We ran r²SCAN+rVV10 shifted to the HSE06 gap on EuLu2Se4 (space group Pnma) and found that its calculated onset above band gap is 0.00 eV, its onset of direct absorption at 10 per μm is 4.44 eV, its direct absorption at 589 nm is 6.5 per μm and its efficiency of an ideal solar cell 0.5 μm thick by direct absorption is 28.1 %.
When RbFe$_2$AuCl$_8$ (space group P$\bar{1}$, no. 2) is calculated with r²SCAN+U+rVV10 shifted to the HSE06 gap, the calculated onset above band gap is 0.06 eV, the onset of direct absorption at 10 per μm is 2.99 eV, the direct absorption at 589 nm is 0.00 per μm and the efficiency of an ideal solar cell 0.5 μm thick by direct absorption is 7.7 %.
We ran r²SCAN shifted to the HSE06 gap on SrAg$_3$F$_6$ (space group Cmmm, no. 65) and found that its calculated onset above band gap is 0.00 eV, its onset of direct absorption at 10 per μm is 1.48 eV and its efficiency of an ideal solar cell 0.5 μm thick by direct absorption is 30.2 %.
When AgCl3 (space group R-3m) is calculated with r²SCAN+rVV10 shifted to the HSE06 gap, the calculated onset above band gap is 0.46 eV, the onset of direct absorption at 10 per μm is 2.76 eV, the direct absorption at 589 nm is 0.81 per μm and the efficiency of an ideal solar cell 0.5 μm thick by direct absorption is 17.2 %.
We ran r²SCAN+U shifted to the HSE06 gap on La$_2$ZnCrO$_6$ (space group P$\bar{1}$, no. 2) and found that its calculated onset above band gap is 0.04 eV, its onset of direct absorption at 10 per μm is 3.21 eV, its direct absorption at 589 nm is 0.00 per μm and its efficiency of an ideal solar cell 0.5 μm thick by direct absorption is 10.9 %.
When SrCo$_3$O(PO$_4$)$_3$ (space group P2$_1$/m, no. 11) is calculated with r²SCAN+U shifted to the HSE06 gap, the calculated onset above band gap is 0.03 eV, the onset of direct absorption at 10 per μm is 2.77 eV, the direct absorption at 589 nm is 0.00 per μm and the efficiency of an ideal solar cell 0.5 μm thick by direct absorption is 14.0 %.
We ran r²SCAN+rVV10 shifted to the HSE06 gap on ZnSb2 (space group P21/c) and found that its calculated onset above band gap is 0.17 eV, its onset of direct absorption at 10 per μm is 1.77 eV, its direct absorption at 589 nm is 23 per μm and its efficiency of an ideal solar cell 0.5 μm thick by direct absorption is 26.2 %.
We ran r²SCAN+U+rVV10 shifted to the HSE06 gap on TiVI6 (space group P-31m) and found that its calculated onset above band gap is 0.08 eV, its onset of direct absorption at 10 per μm is 1.42 eV, its direct absorption at 589 nm is 11 per μm and its efficiency of an ideal solar cell 0.5 μm thick by direct absorption is 30.7 %.
We ran r²SCAN+rVV10 shifted to the HSE06 gap on Na2Sr3PaS6 (space group C2/m) and found that its calculated onset above band gap is 0.20 eV, its onset of direct absorption at 10 per μm is 4.74 eV, its direct absorption at 589 nm is 0.00 per μm and its efficiency of an ideal solar cell 0.5 μm thick by direct absorption is 10.3 %.
We ran r²SCAN+rVV10 shifted to the HSE06 gap on K2RuBr4Cl2 (space group C2/m) and found that its calculated onset above band gap is 0.82 eV, its onset of direct absorption at 10 per μm is 2.81 eV, its direct absorption at 589 nm is 0.30 per μm and its efficiency of an ideal solar cell 0.5 μm thick by direct absorption is 10.7 %.
We ran r²SCAN+rVV10 shifted to the HSE06 gap on KCuOsCl$_6$ (space group C2, no. 5) and found that its calculated onset above band gap is 0.08 eV, its onset of direct absorption at 10 per μm is 1.07 eV and its efficiency of an ideal solar cell 0.5 μm thick by direct absorption is 22.4 %.
We ran r²SCAN+rVV10 shifted to the HSE06 gap on Cs$_3$PaU$_2$As$_6$ (space group C2/m, no. 12) and found that its calculated onset above band gap is 0.37 eV, its onset of direct absorption at 10 per μm is 1.56 eV, its direct absorption at 589 nm is 32 per μm and its efficiency of an ideal solar cell 0.5 μm thick by direct absorption is 22.7 %.